Simulation summary

When K2Pb2Te3 in Pnma is calculated with r2SCAN+rVV10, the net moment is 0.00 μB/formula unit. When SrY5P2S4 in P-3m1 is calculated with r²SCAN, the net moment is 0.00 μB/formula unit. We ran r²SCAN on Gd3TiO in P-4m2 (remark: another spin order may be lower) and found that its net moment is 1.75 μB/formula unit. When CsRb2CoCl5 in I4/mcm is calculated with r2SCAN+U+rVV10, the net moment is 0.00 μB/formula unit. We ran r2SCAN+rVV10 on TbYB4 in P6/mmm (remark: 4f moments left out) and found that its net moment is 0.00 μB/formula unit. When CsTlSn2Te6 in P31 is calculated with r²SCAN, the net moment is 0.00 μB/formula unit. When Fe5Pd in P2/m is calculated with r2SCAN+rVV10 (remark: another spin order may be lower), the net moment is 14.58 μB/formula unit. We ran r2SCAN+rVV10 on LuCuTe2 in Pnma and found that its net moment is 0.00 μB/formula unit.